{"compound": "HoRu2Si2", "space_group": "#139", "method": "DFT-r2SCAN", "electric field gradient Vzz at Ru [×10²¹ V/m²]": 6.21, "(Vxx − Vyy)/Vzz at the Ru site": 0.00, "abs(CQ) for Ru [MHz]": 69.1, "highest nuclear quadrupole resonance frequency of ruthenium [MHz]": 20.7, "electric field gradient Vzz at Si [×10²¹ V/m²]": 2.10, "(Vxx − Vyy)/Vzz at the Si site": 0.00}
{"compound": "CaZrSi2O7", "space_group": "C2", "method": "DFT-PBEsol", "magnetization M [μ_B/atom]": 0.00}
{"compound": "C18H14N4O2", "space_group": "#2", "method": "r2SCAN+rVV10", "convex hull distance ΔE_hull [meV per atom]": 203, "atomisation energy per atom [eV/atom]": 5.27, "mass per unit volume [g/cc]": 1.55}
{"compound": "SrMgIrGe2", "space_group": "#119", "method": "DFT-r2SCAN", "N_4d(EF) of Sr in states/(eV·Sr atom)": 0.55, "N_5d(EF) of Ir in states/(eV·Ir atom)": 1.13, "N_4s(EF) of Ge in states/(eV·Ge atom)": 0.046, "N_4p(EF) of Ge in states/(eV·Ge atom)": 0.55}
{"compound": "Sr3Ir2O9", "space_group": "R-3c", "method": "DFT-r2SCAN", "convex hull distance ΔE_hull [meV per atom]": 26, "atomisation energy per atom [eV/atom]": 5.09, "mass per unit volume [g/cc]": 7.21, "ΔEf with SOC [eV/atom]": -1.874}
{"compound": "MnCo5Ge3", "space_group": "P63/mcm", "method": "DFT-r2SCAN", "maximum ρλ over the transport axes [×10⁻¹⁶ Ω m²]": 45.0, "spin polarisation of the current [%]": 50}
{"compound": "Rb2Hg3S4", "space_group": "#72", "system": "Li dopant on a Hg site, on the 4a site, fractional coordinates 0, 0, 0.25", "method": "DFT-HSE06", "E(+1/−1) - E_VBM [eV]": 0.98, "E_CBM - E(+1/−1) [eV]": 1.75}
{"compound": "Y2Ga2Al", "space_group": "#127", "method": "DFT-r2SCAN", "ε2 at 0.5 eV excluding the intraband (Drude) term": 33, "ε2 at 0.75 eV excluding the intraband (Drude) term": 34, "ε2 at 1 eV excluding the intraband (Drude) term": 36, "ε2 at 1.25 eV excluding the intraband (Drude) term": 26, "ε2 at 1.5 eV excluding the intraband (Drude) term": 21, "ε2 at 2 eV excluding the intraband (Drude) term": 17}
{"compound": "Rh3Si", "space_group": "#123", "method": "DFT-HSE06", "N(E) within ~0.2 eV of EF [states/eV per atom]": 0.295, "spin polarization P close to the Fermi level [%]": -6.08, "largest local spin magnetic moment μ_spin [μ_B]": 1.621}
{"compound": "Cs2Pt3Se4", "space_group": "#69", "method": "r2SCAN + SOC", "undoped a-axis Seebeck coefficient at 900 K [μV/K]": -559, "undoped b-axis Seebeck coefficient at 900 K [μV/K]": 21, "thermoelectric power of the undoped crystal parallel to the c axis at 900 K [μV/K]": -269}
{"compound": "BiSe2", "space_group": "C2/m", "system": "at 300 K", "method": "r2SCAN+rVV10", "frequency ω at which the normalized cumulative κL of 100 nm grains reaches 50% [cm⁻¹]": 34, "frequency ω at which the normalized cumulative κL of 100 nm grains reaches 90% [cm⁻¹]": 98}
{"compound": "NaPuVF6", "space_group": "#163", "method": "DFT-HSE06", "maximum absolute local magnetic moment on Pu (atomic-sphere integration) [μ_B]": 4.42, "maximum absolute local magnetic moment on V (atomic-sphere integration) [μ_B]": 2.28}